We ran r2SCAN on monoclinic Ir2Sc6O (P21/c) and found that its net magnetic moment μ is 0.00 μB/atom. We ran mBEEF on epsilon-Mn4N (at 6 GPa) and found that its net magnetic moment μ is 2.77 μB/atom. When Mn4N (Pm-3m) at ambient pressure is measured, the saturation moment per atom is 0.192 μB (0 K). When orthorhombic Ga4Sr3 (Immm) is calculated with r2SCAN, the net magnetic moment μ is 0.00 μB/atom. We ran r2SCAN on tetragonal Ni14MnTa (P4/mmm) and found that its net magnetic moment μ is 0.69 μB/atom.